rhombohedral AgAlS2 in R3m by PBEsol → relative energy vs. the R-3m polymorph 26.19 meV/atom
trigonal Rb2LiCrBr6 in P-3m1 by HSE06 → calculated electronic band gap 3.01 eV
tetragonal Ti4IrBi2 in I4/mcm by r²SCAN → calculated density 9.26 g/cm^3
Sr2Ge3 in Cmcm by r²SCAN → PDOS(EF) of strontium 4d orbitals per eV per atom of Sr 0.34, PDOS(EF) of germanium 4s orbitals per eV per atom of Ge 0.098, PDOS(EF) of germanium 4p orbitals per eV per atom of Ge 0.36
orthorhombic Sr2Pd2Al in Fdd2 by r²SCAN → phonon energy at 50% accumulation of the 77 K electrical resistivity 9.9 meV
orthorhombic Sc3Zn2Si3 in Cmcm by r²SCAN → formation energy from the elements -0.61 eV atom⁻¹
trigonal KNpSnBr6 in P-31c by r2SCAN+U → spontaneous magnetization 0.13 T
tetragonal CaGaAlS4 in P4/nbm, with the lattice vectors of SrGaAlS4 by HSE06 → lowest optical phonon frequency at Γ (imaginary shown as negative) 52.72 cm-1